DFT results

Li3CuO2 [Ibam] by r²SCAN => electronic permittivity by r2SCAN 4.08
Cr2Si5O12 [C222] by r²SCAN+U => volume 14 Å³/atom
spinel Zr3N4 by PBE => calculated widest gap near the Fermi level 0.614 eV, calculated gap between filled and empty levels 0.614 eV; vs experimental value: Zr3N4 (phase not stated): band gap 2.2 eV (approximate value)
zinc-blende CdSe [F-43m], +1% biaxial strain in the (001) plane by GLLB-SC => hole mass (harmonic mean over directions) 0.237 m_e; vs experimental value: unstrained CdSe (wurtzite, P63mc): hole mass 0.63 m_e (density-of-states, valence band v1)
ordered Hf0.5Zr0.5N [R-3m], compare: structure by PBEsol against the same structure => energy in PBEsol above the lower structure in its try's report 28 meV per atom
NaCdAs [Pca21] by r²SCAN => energy of formation -0.4 eV/atom
delafossite AgAlO2 [R-3m] by r²SCAN+rVV10 => density 6.35 g/cm³, energy above competing phases -60 meV/atom, cohesive energy 5.38 eV/atom
delta-WN [P-6m2] by PBEsol => density 16.33 g/cm³, mean distance to the nearest neighbour 2.182 Å, lattice constant a 2.841 Å, lattice constant c 2.878 Å, mean distance from the N site to its 6 nearest neighbours 2.182 Å; vs experimental value: density 15940 kg/m³ (hexagonal), a = 2.893, c = 2.826 Å (hexagonal, WC type (Bh), possibly oxygen-containing)
CsCu2I2Br [Cmcm] by HSE06 => calculated band gap 3.2 eV
TaVSi [P3m1] by PBEsol => energy of formation 0.0 eV/atom
tetragonal Fe2B [I4/mcm], double counting: fixed, kelvin: 600 by PBEsol+DMFT at 600 K with a fixed double counting => magnetic ions' share of the states at the poorer edge of the gap by DMFT, taken as 0 if there is no gap or a wide band sets it 0.0 %
Pb2MgF6 [I4/mmm] by r²SCAN => density 7.59 g/cm³, energy above competing phases 7 meV/atom, cohesive energy 4.38 eV/atom
CsK2Sb [Fm-3m], 6 GPa by PET-OMat-S+D3(BJ) (machine-learned potential) => mean lattice thermal conductivity at 300 K 1.662 W/(m K), mean lattice thermal conductivity at 300 K with a single isotope of each element 1.671 W/(m K)
TaHfW2N4 [Pmm2], Pmm2 ordering, 67% unlike pairs by r²SCAN => calculated band gap 0.0 eV
Ba2Ni3 [P-3m1] by r²SCAN => largest atomic moment 0.35 μB, magnetisation 0.04 T, size of the spin polarisation at Fermi level 42 %, lead of parallel spins over the best other order 0.0 meV per magnetic atom
ilmenite-type MnTiO3, transition: Néel by r²SCAN+U fit to orders, Monte Carlo => Néel temperature by the fit to orders 52 K; vs experimental value: Néel temperature 64 K (ilmenite)